First-principles data

1. Ti3Ru2 (P4/mmm), (101) surface, 11.9 Å film: HSE06 work function 3.7 eV
2. Sc₄CoCu₂Zn (R3̄m): r²SCAN net moment 0.1 μB per atom
3. Ba4Ga2O7 (P21/c), Ga vacancy, site 4e at 0.07 0.07 0.2, in the growth that favours it most: r2SCAN with HSE06 band edges formation energy with Fermi level at valence band top (charge +3) -0.41 eV, formation energy with Fermi level at valence band top (charge +2) 0.00 eV, formation energy with Fermi level at valence band top (charge +1) 0.96 eV, formation energy with Fermi level at valence band top (charge 0) 2.47 eV, formation energy with Fermi level at valence band top (charge -1) 4.08 eV, formation energy with Fermi level at valence band top (charge -2) 6.67 eV
4. amorphous Hf83Lu17 oxynitride with 50% N: r2SCAN+rVV10 (remark: a learned potential made the glass) harmonic heat capacity (500 K) 0.281 J/(g K), harmonic heat capacity (600 K) 0.290 J/(g K)
5. Ti₃TaW (C2/m): r²SCAN calculated band gap with spin-orbit coupling 0.00 eV
6. HZO (Pc), nearest-neighbor Sr_Hf–Mg_Hf pair, long-range-ordered alloy: r²SCAN (remark: the host may rearrange around Mg_Hf–Sr_Hf(+2); the host may rearrange around Mg_Hf(+1); a lower state of Mg_Hf(+1) may be missing; the host may rearrange around Sr_Hf(+1)) binding energy (positive if they attract) (Mg_Hf(+1) + Sr_Hf(+1) → Mg_Hf–Sr_Hf(+2)) 1.16 eV
7. YSc2Au (Immm): r²SCAN calculated band gap 0.0 eV
8. YbRu₃B₂ (P6/mmm): r²SCAN site moments (Yb) 0.42 μB, site moments (Ru) 0.14 μB
9. TiSnO₃ (P2₁/m): r2SCAN+rVV10 hole density of states mass 2.1 m_e, effective density of valence states at 300 K 7.6e+19 per cm³, distance to the next valence band 0.90 eV
10. KCuBi2O2Se2 (P-4m2), on the lattice of AgCuBi2O2Se2: PBEsol hole mass (harmonic mean over directions) 0.556 m_e
11. Na3Np3GeS8 (R-3m): r²SCAN net spin moment (with spin-orbit coupling) 9.61 μB per formula unit
12. C₄H₉N (P2₁/c), shear strain of +6.75% between the [100] and [010] directions: CAM-B3LYP (remark: doubtful: the cell may not be fully relaxed) calculated band gap 8.7 eV
13. HoAuSn (F-43m), neutral Au vacancy, Au-rich: r²SCAN defect formation energy 1.8 eV
14. RbPbHgBr5 (C2/c): r2SCAN+rVV10 band centre from the valence band top (filled shells, Hg 5d) -5.97 eV, electrons per atom (filled shells, Br 4p) 5.5, band centre from the valence band top (filled shells, Br 4p) -1.67 eV
15. KCdPS₄ (P2₁/m): r2SCAN+rVV10 mean Bader basin volume (K) 21.2 Å³, mean Bader basin volume (Cd) 16.8 Å³, mean Bader basin volume (P) 9.7 Å³, mean Bader basin volume (S) 29.3 Å³
16. tetragonal CaO₂ (001)/cubic C (100) stack: r2SCAN+rVV10 work of separation 0.977 J/m², shortest distance across 1.30 Å, interface dipole 0.486 eV